{"compound": "ordered In₀.₈Al₀.₂As₀.₄Sb₀.₆", "space_group": "Imm2, No. 44", "method": "PET-MAD-S 1.6 (machine-learned potential)", "unit cell volume [Å³]": 620.4, "number of atoms in the cell": 20, "volume per atom [Å³]": 31.02}
{"compound": "double perovskite lanthanum magnesium titanate", "method": "r2SCAN+D3", "unit-cell volume [Å³]": 241.4, "number of atoms in the cell": 20}
{"compound": "Nb₂SrSe₄", "space_group": "Pbcm, No. 57", "method": "r2SCAN+rVV10", "cell volume V [Å³]": 665.3, "number of atoms in the cell": 28}
{"compound": "Zr₈YSrC₃N₇", "space_group": "P2/m, No. 10", "method": "DFT-PBEsol", "volume of the unit cell (Z = 1) [Å³]": 254.8, "volume per atom [Å³]": 12.74}
{"compound": "molybdenum(VI) sulfide", "space_group": "Imma, No. 74", "method": "PET-OMAD-S (machine-learned potential)", "unit cell volume (16 atoms) [Å³]": 295.9}
{"compound": "InLuSr₂Te₄", "space_group": "P2/m, No. 10", "method": "mBEEF", "unit-cell volume (Z = 1) [Å³]": 281.6, "volume per atom [Å³]": 35.20}
{"compound": "Al₄CuIr", "space_group": "I422, No. 97", "method": "DFT-PBEsol", "unit cell volume (12 atoms) [Å³]": 180.0}
{"compound": "HgKB₂CN", "space_group": "Cm, No. 8", "method": "r2SCAN+rVV10", "volume of the conventional unit cell (Z = 4) [Å³]": 440.6}
{"compound": "Ge₅OSe₄", "space_group": "I4/mmm, No. 139", "method": "MACE-MPA-0 (machine-learned potential)", "cell volume V (20 atoms) [Å³]": 436.2, "volume per atom [Å³]": 21.81}
{"compound": "Cs2LiLuCl6", "space_group": "R-3m", "method": "SevenNet-l3i5 (machine-learned potential)", "cell volume V (hexagonal axes, 60 atoms) [Å³]": 1806, "volume per atom [Å³]": 30.10}
{"compound": "Ti₂Cu₂Nd₂Ba₂O₁₁", "space_group": "P4/mmm, No. 123", "method": "DFT (r2SCAN)", "unit-cell volume [Å³]": 241.5, "number of atoms in the cell": 19, "volume per atom [Å³]": 12.71}
{"compound": "Al₂CuPtRu₂", "space_group": "P4̄m2, No. 115", "method": "MACE-MPA-0 (machine-learned potential)", "unit cell volume [Å³]": 100.9, "number of atoms in the cell": 6, "volume per atom [Å³]": 16.81}
{"compound": "Ga₂InP₂Sb", "space_group": "I4̄m2, No. 119", "method": "DFT (r2SCAN)", "cell volume (12 atoms) [Å³]": 297.3, "volume per atom [Å³]": 24.77}
{"compound": "CoCuTl₂Cl₆", "space_group": "Cmc2₁, No. 36", "method": "r2SCAN+U+rVV10", "conventional cell volume (Z = 4) [Å³]": 909.6}
{"compound": "AuPdNb₃", "space_group": "I4mm, No. 107", "method": "DFT (r2SCAN)", "cell volume [Å³]": 172.3, "number of formula units Z": 2, "volume per atom [Å³]": 17.23}
{"compound": "ordered Y₂Al₀.₅Ga₀.₅Si₂", "space_group": "C2/m, No. 12", "method": "hybrid DFT (HSE06)", "unit cell volume [Å³]": 406.6, "number of atoms in the cell": 20}
{"compound": "SbSBr", "space_group": "Pnma", "method": "r2SCAN+D4", "cell volume (Z = 4) [Å³]": 326.2}
{"compound": "β-lanthanum metal", "method": "r2SCAN+rVV10", "unit cell volume (4 atoms) [Å³]": 143.2}
{"compound": "Ni₉Cr₂Ti", "space_group": "P4/mmm, No. 123", "method": "DFT (r2SCAN)", "unit cell volume (Z = 1) [Å³]": 133.6}
{"compound": "FeLa₃Mg", "space_group": "Pm3̄m, No. 221", "method": "r2SCAN-L", "cell volume V [Å³]": 153.7, "number of formula units Z": 1}
{"compound": "SrCa3Pt4Ga2", "space_group": "C2", "method": "MACE-MPA-0 (machine-learned potential)", "unit cell volume [Å³]": 445.0, "number of formula units Z": 2}
{"compound": "TlHg₂LiTe₄", "space_group": "P1, No. 1", "method": "DFT-PBEsol", "unit cell volume (Z = 2) [Å³]": 542.6}
{"compound": "SnPdU", "space_group": "P6/mmm, No. 191", "method": "hybrid DFT (HSE06)", "unit-cell volume (6 atoms) [Å³]": 121.2}
{"compound": "Al₂B₂N₂AsP", "space_group": "P6̄m2, No. 187", "method": "PBE+D3(BJ)", "unit cell volume [Å³]": 116.1, "number of atoms in the cell": 8}
{"compound": "AuPt₃Ba₈", "space_group": "R3̄m, No. 166", "method": "r2SCAN+rVV10", "volume of the conventional unit cell (hexagonal axes, Z = 3) [Å³]": 1634}
{"compound": "Sb2STe2", "space_group": "P2/m", "method": "vdW-DF3-opt2", "cell volume V [Å³]": 301.3, "number of formula units Z": 2}
{"compound": "1T-iridium ditelluride", "method": "vdW-DF3-opt2", "volume of the conventional unit cell [Å³]": 73.32, "number of formula units Z": 1}
{"compound": "zinc monoxide", "space_group": "F4̄3m, No. 216", "method": "AM05", "cell volume V [Å³]": 94.77, "number of formula units Z": 4}
{"compound": "ordered Ga₀.₅Al₀.₅As₀.₅Sb₀.₅", "space_group": "P3m1, No. 156", "method": "DFT-PBEsol", "unit cell volume (4 atoms) [Å³]": 103.9, "volume per atom [Å³]": 25.98}
{"compound": "AuAg₃Se₂", "space_group": "R32, No. 155", "method": "DFT (r2SCAN)", "cell volume V (hexagonal axes) [Å³]": 462.7, "number of atoms in the cell": 18, "volume per atom [Å³]": 25.71}
{"compound": "Zn₄AgBa₅", "space_group": "P4/mmm, No. 123", "method": "r2SCAN+SOC", "cell volume V (Z = 1) [Å³]": 339.2}
{"compound": "ordered InAs₀.₅P₀.₅", "space_group": "P4̄m2, No. 115", "method": "DFT-PBEsol", "conventional cell volume [Å³]": 108.5, "number of atoms in the cell": 4}